First-principles data

rhombohedral RhBi2NaO6 [R3]; DFT-r2SCAN; ΔE_hull 29 meV/atom; cohesive energy (E_coh) 4.03 eV atom⁻¹; ρ_calc 7.81 g/cc; formation energy per atom including spin-orbit coupling -1.127 eV atom⁻¹
monoclinic ScPSe4 [C2/m]; r2SCAN+rVV10 shifted to the HSE06 gap; principal refractive index at 589 nm (axis inclined 13° to c) 2.95; refractive index along the b axis at 589 nm 3.02; refractive index n at 12° from [100] (λ = 589 nm) 3.74
NbW4 [C2/m]; DFT-r2SCAN; elastic stiffness constant C46 -19.9 GPa
rhombohedral GaPdSrBa [R3m]; DFT-PBEsol; lowest q = 0 optical phonon frequency ν_opt (minus sign if imaginary) 54.50 cm⁻¹; phonon contribution to the basal-plane electrical resistivity at 300 K 55.12 μΩ·cm; ρc (phonon-limited, 300 K) 71.50 μΩ·cm; e-ph coupling constant 0.585; electronic mean free path ℓ at 300 K 3.710 nm
ZrTi3 [Cmcm]; DFT-r2SCAN; elastic stiffness constant C11 169 GPa; elastic stiffness constant C12 79.4 GPa; elastic stiffness constant C13 74.9 GPa; elastic stiffness constant C22 171 GPa; elastic stiffness constant C23 70.7 GPa; elastic stiffness constant C33 183 GPa
Im-3m Nb(100) on R-3m BaTiF6(10-10); r2SCAN+rVV10; shortest interfacial contact distance 2.12 Å; interfacial dipole shift -0.73 eV
Cu6Cd3Sb4S12 [R3]; DFT-HSE06; enthalpy of formation -0.42 eV atom⁻¹
LiMg5B10C2 [Amm2]; DFT-r2SCAN; enthalpy of formation -0.19 eV atom⁻¹